1. Rb2Li2ZrTe4 (C2/m, #12): HSE theoretical minimum direct band gap 0.96 eV
2. palladous chloride (C2/c, #15): HSE06+D3 theoretical minimum direct band gap 2.88 eV, crystallographic density Dx 4.25 g/cm3, E_compound − E_competing phases 18 meV atom⁻¹ [measured: PdCl2 (phase not stated): density = 4 g/cm³ (291 K)]
3. LaBiTe3 (C2/m, #12): HSE theoretical minimum direct band gap 1.13 eV
4. Li2SiTeO6 (C2, #5): HSE theoretical minimum direct band gap 5.55 eV
5. magnesium aluminium hydride (P-3m1, #164): HSE theoretical minimum direct band gap 6.11 eV
6. vacancy-ordered double perovskite rubidium hexachlorotellurate(IV): r2SCANh theoretical minimum direct band gap 3.55 eV, crystallographic density Dx 3.11 g/cm3 [measured: density = 3.16 g/cm³ (K2PtCl6 type, 298 K, under carbon tetrachloride, pycnometry)]
7. CsMgNbO4 (F-43m, #216): HSE theoretical minimum direct band gap 5.57 eV
8. silicon tetrahydride (I-42m, #121): r2SCAN+D3 theoretical minimum direct band gap 7.40 eV
9. antifluorite Mg2Sn (Fm-3m): HSE theoretical minimum direct band gap 2.05 eV [measured: smallest direct gap = 1.2 eV]
10. ordered Mg0.75Zn0.25S (P63mc, #186): r2SCANh theoretical minimum direct band gap 4.22 eV, crystallographic density Dx 2.53 g/cm3, E_compound − E_competing phases 27 meV atom⁻¹
11. CsAuIBr2 (I4/mmm, #139): HSE theoretical minimum direct band gap 0.97 eV
12. HgVAsO6 (P3, #143): HSE theoretical minimum direct band gap 2.71 eV
13. SrBeSiO4 (I-4): HSE theoretical minimum direct band gap 6.95 eV
14. NaLi(BF4)2 (I-4m2, #119): r²SCAN theoretical minimum direct band gap 9.59 eV
15. HfOBr2 (Imm2, #44): r²SCAN theoretical minimum direct band gap 2.88 eV
16. UTeO6 (Cmcm, #63): HSE06+D3 theoretical minimum direct band gap 3.52 eV, crystallographic density Dx 5.62 g/cm3, E_compound − E_competing phases 17 meV atom⁻¹